Simulation summary

- MnNiPd14 (P4/mmm): DFT (r2SCAN) electric field gradient Vzz at Mn -0.40 ×10²¹ V/m², asymmetry parameter η of the Mn EFG tensor 0.00, size of the Mn NMR quadrupolar coupling CQ 3.19 MHz, highest Mn NQR frequency 0.958 MHz
- tellurobismuthite (Bi2Te3): r2SCAN + SOC (remark: The undoped crystal's own electrons and holes change the coefficient by 10 μV/K or more up to 10¹⁹ per cm³ at 300 K, up to 10²⁰ at 600 K and up to 10²⁰ at 900 K, and the second set's often at heavier doping and lower temperature too. Those values hang on the gap, and on giving electrons and holes the same relaxation time. r2SCAN usually makes a gap too narrow. HSE06 gives these bands a gap of 0.09 eV) S_undoped(300 K) with DOS scattering -51 uV/K, S_undoped(600 K) with DOS scattering -89 uV/K, S_undoped(900 K) with DOS scattering -90 uV/K
- zinc-blende BeS, (111) in-plane biaxial strain of +1.5%, no out-of-plane cell relaxation: hybrid DFT (HSE06) calculated min. direct gap 6.663 eV, harmonic mean of the directional hole effective masses 0.466 mₑ, E_strained − E_unstrained 4.870 meV per atom, half-trace of the in-plane stress tensor (compression negative) 3.591 GPa
- Ag2S3SeSnSr (P1): r2SCAN+rVV10 isochoric specific heat capacity (298 K) 0.315 J/g·K
- Ge4NiPd3 (Pm): DFT (r2SCAN) C_abs/V of a small sphere in water (400–700 nm) 14 μm²/μm³, C_abs/V of a small sphere in water (700–1350 nm) 5.5 μm²/μm³
- Ag4Ca5Zn (P4/mmm): DFT (r2SCAN) single-crystal elastic constant C11 54.4 GPa, single-crystal elastic constant C12 34.2 GPa, single-crystal elastic constant C13 30.2 GPa, single-crystal elastic constant C33 58.0 GPa, single-crystal elastic constant C44 16.0 GPa, single-crystal elastic constant C66 22.1 GPa
- CuHfIrSc (F-43m): vdW-DF3-opt2 calculated electronic band gap 0.00 eV
- a-In–Zn–O (35.7 at.% In, 5.3 at.% Zn and 58.9 at.% O): r2SCAN with HSE06's shift (remark: a learned potential made the glass) refractive index at 633 nm 2.172